DFT results

Q: What does PBEsol+DMFT give for Ni5GaP (space group P4/mmm)?
A: The maximum PM-phase persistent d-shell moment is 0.035 Bohr magnetons, the maximum instantaneous local moment of a d shell is 0.993 Bohr magnetons and the quasiparticle mass renormalization is 1.325.

Q: What does DFT-r2SCAN give for Y3MgAu3In2 intermetallic (space group Amm2, orthorhombic)?
A: The ⟨q_Bader⟩(Y) is 1.72 e, the ⟨q_Bader⟩(Mg) is 1.48 e, the ⟨q_Bader⟩(Au) is -2.09 e and the ⟨q_Bader⟩(In) is -0.18 e.

Q: What does DFT-r2SCAN give for Cu2SeCl2 (space group C2/c)?
A: The R(450 nm) is 19 %, the R(550 nm) is 36 %, the R(633 nm) is 36 % and the R(650 nm) is 37 %.

Q: What does r²SCAN+rVV10 give for C18H32N8O2 (space group P-1, triclinic)?
A: The hole effective mass mh* at 2° to the [111] axis is 15 m0.

Q: What does r²SCAN+rVV10 with HSE06 band edges give for Ta2Si(101) [I4/mcm]/MoTe2(0001) [P63/mmc] (remark: this method failed a lab check: a barrier's change between two metals on one substrate)?
A: The ΦBn is 0.37 eV and the ΦBp is 0.84 eV.

Task: estimate the DFT-HSE06 result for Cu2CdTiSe4 (space group Amm2) (remark: doubtful: it includes the strain energy of another functional's geometry).
Answer: relative energy E_rel (reference: I-42m ordering) 79.42 meV/atom

Q: What does revTPSS give for Mo4IrRh3 intermetallic (space group I4/mmm, tetragonal) (remark: doubtful: it includes the strain energy of another functional's geometry)?
A: The ΔHf is -0.22 eV/atom.

Q: What does DFT-r2SCAN give for Ca6Se4S (space group C2, monoclinic)?
A: The ΔHf is -2.09 eV/atom.